Calculated properties

At the GFN1-xTB (tight binding) level, ordered PtSe0.25S0.75 [Pm-3m] shows a cell volume of 139.3 Å³, a number of atoms in the cell of 8 and a volume per atom of 17.41 Å³.

At the r²SCAN level, BiO4Ta [Pbcn] shows a cell volume V of 341.3 Å³ and a number of formula units Z of 4.

According to SevenNet-l3i5 (machine-learned potential), AgRhS2 [R-3m] has a unit cell volume (hexagonal axes) of 240.1 Å³ and a number of formula units Z of 3.

According to WC, ordered Mg0.5Cd0.25Zn0.25O [R3m] has a conventional cell volume (hexagonal axes) of 250.8 Å³, a number of atoms in the cell of 24 and a volume per atom of 10.45 Å³.

According to r²SCAN, Cd2Li3O6Sb [C2/m] has a unit cell volume (24 atoms) of 261.1 Å³.

According to PET-OMat-S (machine-learned potential), NbO4V [I-4m2] has a unit-cell volume (Z = 2) of 155.0 Å³ and a volume per atom of 12.91 Å³.

According to r²SCAN, Ag2In5Sn [P4mm] has a unit cell volume of 189.0 Å³, a number of formula units Z of 1 and a volume per atom of 23.62 Å³.

According to GGA-PBEsol, CuRu2Sc3 [Cmmm] has a cell volume V (Z = 2) of 192.4 Å³ and a volume per atom of 16.04 Å³.

According to r²SCAN, AgGaZn [P3m1] has a unit-cell volume (3 atoms) of 48.72 Å³.

At the MACE-MPA-0 (machine-learned potential) level, HfO10Zr4 [I4/mmm] shows a conventional cell volume of 339.8 Å³, a number of formula units Z of 2 and a volume per atom of 11.33 Å³.

According to r²SCAN, IrMgNiSc [F-43m] has a unit-cell volume (Z = 4) of 243.3 Å³ and a volume per atom of 15.21 Å³.

At the SOGGA level, AuCa2Sb [I4/mmm] shows a unit cell volume (8 atoms) of 200.5 Å³.

According to r²SCAN+rVV10, MnClF2 [P4/mmm] has a cell volume V of 68.20 Å³, a number of formula units Z of 1 and a volume per atom of 17.05 Å³.

At the r²SCAN level, Au5O2Rb7 [Immm] shows a unit cell volume (28 atoms) of 877.8 Å³ and a volume per atom of 31.35 Å³.

At the r²SCAN level, Pb2ZrTiO6 [P4mm] shows a unit cell volume of 137.0 Å³, a number of atoms in the cell of 10 and a volume per atom of 13.70 Å³.

At the r²SCAN level, Fe3Ge2SiTi3 [P-62m] shows a volume of the conventional unit cell (Z = 1) of 123.2 Å³.

According to r²SCAN+rVV10, BaZrSi3O9 [P-6c2] has a conventional cell volume (28 atoms) of 397.6 Å³.

According to r²SCAN+SOC, CuHfP2 [P4/nmm] has a volume of the unit cell (Z = 2) of 118.1 Å³ and a volume per atom of 14.77 Å³.

According to r²SCAN, Ag4Ga2Y [Cmmm] has a volume of the unit cell of 264.9 Å³ and a number of atoms in the cell of 14.

According to GGA-PBEsol, CoMnNi6 [R-3m] has a unit cell volume (hexagonal axes) of 257.1 Å³ and a number of atoms in the cell of 24.

According to PET-OMat-S (machine-learned potential), δ-SnAu [P63/mmc] has a unit-cell volume (4 atoms) of 95.45 Å³.

According to MACE-MPA-0 (machine-learned potential), NdY2O4Cl [P4/mmm] has a volume of the conventional unit cell of 146.5 Å³, a number of atoms in the cell of 8 and a volume per atom of 18.31 Å³.

At the rev-vdW-DF2 level, S2TaTe2Zr [P3m1] shows a volume of the unit cell of 145.4 Å³ and a number of atoms in the cell of 6.

According to PET-OMat-S (machine-learned potential), YAlIn2N4 [P-42m] has a unit-cell volume of 120.7 Å³ and a number of formula units Z of 1.

According to PBEsol+D3, As4BeSi2Zn [I-42m] has a volume of the unit cell of 313.7 Å³ and a number of formula units Z of 2.

According to r²SCAN, CoCuPSb [P3m1] has a unit cell volume (Z = 1) of 62.44 Å³ and a volume per atom of 15.61 Å³.

According to r²SCAN, ScTaB4 [Immm] has a volume of the conventional unit cell of 112.3 Å³ and a number of atoms in the cell of 12.

According to HSEsol, nantokite (ClCu) has a unit cell volume of 152.6 Å³ and a number of formula units Z of 4.

At the r²SCAN+SOC level, Al2LaSc [P4/mmm] shows a unit cell volume (Z = 1) of 93.08 Å³.

According to HSE, AgAl3Ti4 [I4/mmm] has a conventional cell volume (Z = 2) of 259.5 Å³.

According to r²SCAN, PPt6Si2 [I4/mmm] has a cell volume V of 279.2 Å³ and a number of formula units Z of 2.

According to PET-MAD-S 1.6 (machine-learned potential), MoO5V [I4mm] has a unit-cell volume of 228.7 Å³, a number of formula units Z of 2 and a volume per atom of 16.33 Å³.